DFT results

Task: estimate the PET-OMAD-S (machine-learned potential) result for In4P3As (P-43m, cubic) (remark: without LO-TO splitting).
Answer: maximum zone-center phonon frequency (no LO-TO splitting) 314 cm⁻¹

Task: estimate the revPBE result for beta-SiC (remark: doubtful: it includes the strain energy of another functional's geometry).
Answer: total energy per atom referenced to the wurtzite (B4) structure -2.41 meV per atom